LiNbO3-type zinc metastannate by evGW0 from r²SCAN => lowest direct quasiparticle bandgap at the evGW₀ level 3.92 eV; vs lab value: band gap 3.4 eV